{"compound": "Y₂AuPt₃", "space_group": "P4mm, tetragonal", "method": "DFT (PBEsol)", "crystal density [g/cm3]": 13.94, "average nearest-neighbor distance [Å]": 2.895, "cell parameter a [Å]": 3.590, "cell length c [Å]": 8.874, "mean distance d_avg of the 10 nearest atoms from the Pt site [Å]": 2.938}
{"compound": "CrCoP", "space_group": "Pnma, orthorhombic", "method": "r2SCAN meta-GGA", "crystal density [g/cm3]": 6.84}
{"compound": "ZrVO₃", "space_group": "Pnma, orthorhombic", "method": "r2SCAN+U", "crystal density [g/cm3]": 5.80, "ΔE vs. competing phases [meV per atom]": 85}
{"compound": "lanthanum(III) sulfide", "space_group": "Pnma, orthorhombic", "method": "r2SCAN+rVV10", "crystal density [g/cm3]": 4.98, "ΔE vs. competing phases [meV per atom]": -77, "E_coh [eV/atom]": 6.08, "lab value": "density = 4.9 g/cm³ (α, pycnometry); La2S3 (phase not stated): cohesive energy = 683.6 kcal/mol"}
{"compound": "a-Na₂₂.₂₂O₅₅.₅₆Si₂₂.₂₂", "method": "r2SCAN+rVV10", "remark": "a learned potential made the glass", "density ρ [g/cm3]": 2.48}
{"compound": "Ti₃N", "space_group": "P6₂22, hexagonal", "method": "r2SCAN meta-GGA", "crystal density [g/cm3]": 4.74, "ΔE vs. competing phases [meV per atom]": 76, "E_coh [eV/atom]": 5.73, "N(EF) [per eV per atom]": 0.51}
{"compound": "Mn₃VS₄", "space_group": "Pm3̄m, cubic", "method": "r2SCAN+rVV10", "crystal density [g/cm3]": 4.27, "ΔE vs. competing phases [meV per atom]": 40, "E_coh [eV/atom]": 4.57}
{"compound": "a-Sb₅₈Te₄₂", "method": "r2SCAN+rVV10", "remark": "a learned potential made the glass", "mass per unit volume [g/cm3]": 6.025, "Young's modulus [GPa]": 25.064, "mean coordination number": 2.793, "average bond length [Å]": 2.910, "ΔEf [eV/atom]": 0.046}
{"compound": "CsIn₂Sb₂", "space_group": "I4/mmm, tetragonal", "method": "r2SCAN+rVV10", "crystal density [g/cm3]": 5.46, "ΔE vs. competing phases [meV per atom]": 9, "E_coh [eV/atom]": 2.73, "N(EF) [per eV per atom]": 0.16}
{"compound": "V2O5", "space_group": "P4/nmm", "method": "r2SCAN meta-GGA", "crystal density [g/cm3]": 3.37, "ΔE vs. competing phases [meV per atom]": 32, "E_coh [eV/atom]": 5.81, "lab value": "V2O5 (Pmmn): density = 3.4 g/cm³ (given as relative density), cohesive energy = 5.68 eV per atom (atomization enthalpy at 298 K, from measured heats, thermochemical cycle)"}
{"compound": "a-HfO₂-ZrO₂-Al₂O₃ (molar ratio 73.6:22.8:3.6)", "method": "r2SCAN+rVV10", "remark": "a learned potential made the glass", "mass per unit volume [g/cm3]": 8.295, "Young's modulus [GPa]": 145.036, "average cation coordination number": 6.355, "average bond length [Å]": 2.100, "ΔEf [eV/atom]": -3.678}
{"compound": "a-Al₂O₃-SiO₂-MgO-TiO₂ (molar ratio 35.1:36.5:17.6:10.8)", "method": "a learned potential", "density (d) [g/cm3]": 2.732, "number density of atoms [atoms/nm³]": 78.978, "average cation coordination number": 4.366}
{"compound": "Zr₄Ir", "space_group": "I4/m, tetragonal", "method": "r2SCAN meta-GGA", "crystal density [g/cm3]": 8.87, "ΔE vs. competing phases [meV per atom]": 60, "E_coh [eV/atom]": 6.36, "N(EF) [per eV per atom]": 1.03}
{"compound": "a-Se₇₀Ge₁₉Ga₁₁", "method": "r2SCAN+rVV10", "remark": "a learned potential made the glass", "mass per unit volume [g/cm3]": 4.319, "Young's modulus [GPa]": 18.380, "mean coordination number": 2.707, "average bond length [Å]": 2.391, "ΔEf [eV/atom]": -0.262}
{"compound": "LiB4", "space_group": "Immm", "method": "r2SCAN meta-GGA", "crystal density [g/cm3]": 2.37, "ΔE vs. competing phases [meV per atom]": 549, "E_coh [eV/atom]": 4.95, "N(EF) [per eV per atom]": 0.19}
{"compound": "a-SiO₂-GeO₂-Al₂O₃ (molar ratio 71.6:23.2:5.3)", "method": "r2SCAN+rVV10", "remark": "a learned potential made the glass", "mass per unit volume [g/cm3]": 2.631, "Young's modulus [GPa]": 68.606, "average cation coordination number": 4.000, "average bond length [Å]": 1.661, "ΔEf [eV/atom]": -2.675}